CsSrUBr6 (P-31c); r²SCAN+U; electron density of states mass 11 m_e; effective density of conduction states at 300 K 9e+20 per cm³; distance to the next conduction band of its spin 0.00 eV; distance to the conduction bottom of the other spin 0.37 eV; hole density of states mass 29 m_e; effective density of valence states at 300 K 3.8e+21 per cm³
MnO6Si2Sr (C2/c); r²SCAN+U; electron density of states mass 0.42 m_e; effective density of conduction states at 300 K 6.9e+18 per cm³; distance to the next conduction band of its spin 1.22 eV; hole mass 7.8 m_e; hole density of states mass 20 m_e; effective density of valence states at 300 K 2.2e+21 per cm³
C7H5ONS (P21); r²SCAN+rVV10; electron density of states mass 4.8 m_e; effective density of conduction states at 300 K 2.6e+20 per cm³; distance to the next conduction band 0.00 eV; hole mass 6.6 m_e; hole density of states mass 11 m_e; effective density of valence states at 300 K 8.8e+20 per cm³
NaAg5F6 (C2/m); r2SCAN; electron density of states mass 0.49 m_e; effective density of conduction states at 300 K 8.7e+18 per cm³; distance to the next conduction band 4.76 eV; hole mass 2.2 m_e; hole density of states mass 6.3 m_e; effective density of valence states at 300 K 4e+20 per cm³
EuMo2O8Tl (Pbcn); r2SCAN; electron density of states mass 5.3 m_e; effective density of conduction states at 300 K 3e+20 per cm³; distance to the next conduction band of its spin 0.00 eV; distance to the conduction bottom of the other spin 3.29 eV; hole mass 4.8 m_e; hole density of states mass 5.8 m_e
AcHfO6U (P-31c); r²SCAN+U; electron density of states mass 11 m_e; effective density of conduction states at 300 K 9.7e+20 per cm³; distance to the next conduction band of its spin 0.00 eV; distance to the conduction bottom of the other spin 0.28 eV; hole density of states mass 25 m_e; effective density of valence states at 300 K 3.2e+21 per cm³
AuBr2Ca6N3 (P-3m1); r2SCAN; electron density of states mass 1.4 m_e; effective density of conduction states at 300 K 4e+19 per cm³; distance to the next conduction band 1.37 eV; hole mass 6.9 m_e; hole density of states mass 19 m_e; effective density of valence states at 300 K 2.1e+21 per cm³
PSbSnZn (Cc); r²SCAN+rVV10; electron density of states mass 0.10 m_e; effective density of conduction states at 300 K 8.2e+17 per cm³; distance to the next conduction band 0.21 eV; hole mass 0.22 m_e; hole density of states mass 0.50 m_e; effective density of valence states at 300 K 8.9e+18 per cm³